r2SCAN predicts that AgZnIn2 (space group Amm2) has a hyperbolic bandwidth of 0.00 eV and a mean ε2 over 800–2500 nm (interband only, no Drude term) of 60. r2SCAN+rVV10 predicts that InZrS2 (space group R-3m) has a hyperbolic bandwidth of 0.81 eV and a mean ε2 over 800–2500 nm (interband only, no Drude term) of 14. r2SCAN gives Sn₂AgCa (space group P4/mmm) a hyperbolic bandwidth of 0.00 eV and a mean ε2 over 800–2500 nm (interband only, no Drude term) of 41. r2SCAN gives CuPd₂Hf₃ (space group P4/mmm) a hyperbolic bandwidth of 0.00 eV and a mean ε2 over 800–2500 nm (interband only, no Drude term) of 49. r2SCAN gives Nb₃TaTi (space group C2/m) a hyperbolic bandwidth of 0.00 eV and a mean ε2 over 800–2500 nm (interband only, no Drude term) of 53. r2SCAN predicts that PdRh₄Nb₃ (space group Pmma) has a hyperbolic bandwidth of 0.00 eV and a mean ε2 over 800–2500 nm (interband only, no Drude term) of 68. r2SCAN predicts that Al₂GaFe₅ (space group I4/mmm) has a hyperbolic bandwidth of 0.00 eV and a mean ε2 over 800–2500 nm (interband only, no Drude term) of 32. r2SCAN gives La4IrIn2 (space group C2/m) a hyperbolic bandwidth of 0.00 eV and a mean ε2 over 800–2500 nm (interband only, no Drude term) of 36. r2SCAN gives GaAg₂Mg (space group P4/mmm) a hyperbolic bandwidth of 0.00 eV and a mean ε2 over 800–2500 nm (interband only, no Drude term) of 39. r2SCAN predicts that NiMg₃ (space group Pnma) has a hyperbolic bandwidth of 0.00 eV and a mean ε2 over 800–2500 nm (interband only, no Drude term) of 50. r2SCAN gives Al₂Pt₂Y (space group I4/mmm) a hyperbolic bandwidth of 0.00 eV and a mean ε2 over 800–2500 nm (interband only, no Drude term) of 36. r2SCAN gives InPt₄Pd₃ (space group C2/m) a hyperbolic bandwidth of 0.00 eV and a mean ε2 over 800–2500 nm (interband only, no Drude term) of 56. r2SCAN predicts that Sr2Au3P (space group Fmmm) has a hyperbolic bandwidth of 0.00 eV and a mean ε2 over 800–2500 nm (interband only, no Drude term) of 20. r2SCAN gives Pt₃Pd₃B₂ (space group Cmcm) a hyperbolic bandwidth of 0.00 eV and a mean ε2 over 800–2500 nm (interband only, no Drude term) of 37. r2SCAN predicts that Al₂Pt₂Sr (space group P4/nmm) has a hyperbolic bandwidth of 0.00 eV and a mean ε2 over 800–2500 nm (interband only, no Drude term) of 42. r2SCAN predicts that Zn₄Cu₄La₃ (space group Immm) has a hyperbolic bandwidth of 0.00 eV and a mean ε2 over 800–2500 nm (interband only, no Drude term) of 53. r2SCAN+rVV10 predicts that La6SbP2Te3 (space group C2/m) has a hyperbolic bandwidth of 0.00 eV and a mean ε2 over 800–2500 nm (interband only, no Drude term) of 8.3. r2SCAN predicts that Al₃Pt (space group Cmcm) has a hyperbolic bandwidth of 0.00 eV and a mean ε2 over 800–2500 nm (interband only, no Drude term) of 31. r2SCAN predicts that SnZn₂Rh₄Ni (space group P4/mmm) has a hyperbolic bandwidth of 0.00 eV and a mean ε2 over 800–2500 nm (interband only, no Drude term) of 36. r2SCAN predicts that AlAu₄Mg₂La (space group R3̄m) has a hyperbolic bandwidth of 0.00 eV and a mean ε2 over 800–2500 nm (interband only, no Drude term) of 43. r2SCAN predicts that Zn2Ga2Bi (space group I4/mmm) has a hyperbolic bandwidth of 0.00 eV and a mean ε2 over 800–2500 nm (interband only, no Drude term) of 76. r2SCAN+rVV10 gives 1T-titanium diselenide a hyperbolic bandwidth of 0.01 eV and a mean ε2 over 800–2500 nm (interband only, no Drude term) of 15. r2SCAN predicts that Au₂AgPtSc₄ (space group R3̄m) has a hyperbolic bandwidth of 0.00 eV and a mean ε2 over 800–2500 nm (interband only, no Drude term) of 27. r2SCAN gives Al₂Pt₂La (space group P4/nmm) a hyperbolic bandwidth of 0.00 eV and a mean ε2 over 800–2500 nm (interband only, no Drude term) of 34. r2SCAN gives Ga₄RhCa (space group Cmcm) a hyperbolic bandwidth of 0.00 eV and a mean ε2 over 800–2500 nm (interband only, no Drude term) of 54. r2SCAN gives ZnCuNiNb (space group P4mm) a hyperbolic bandwidth of 0.00 eV and a mean ε2 over 800–2500 nm (interband only, no Drude term) of 41. r2SCAN gives Au₅Y₄Ca (space group P4/mmm) a hyperbolic bandwidth of 0.00 eV and a mean ε2 over 800–2500 nm (interband only, no Drude term) of 29. r2SCAN gives PtRu₄Y₅ (space group P4/mmm) a hyperbolic bandwidth of 0.00 eV and a mean ε2 over 800–2500 nm (interband only, no Drude term) of 23. r2SCAN predicts that PtLa₂Ca (space group Cmcm) has a hyperbolic bandwidth of 0.00 eV and a mean ε2 over 800–2500 nm (interband only, no Drude term) of 43. r2SCAN gives Ga₃ZnMg₁₂ (space group P4/mmm) a hyperbolic bandwidth of 0.00 eV and a mean ε2 over 800–2500 nm (interband only, no Drude term) of 49. r2SCAN predicts that IrCoLa₄ (space group Cmmm) has a hyperbolic bandwidth of 0.00 eV and a mean ε2 over 800–2500 nm (interband only, no Drude term) of 31. r2SCAN gives W₃Hf₂Si₄ (space group P2₁/c) a hyperbolic bandwidth of 0.00 eV and a mean ε2 over 800–2500 nm (interband only, no Drude term) of 47.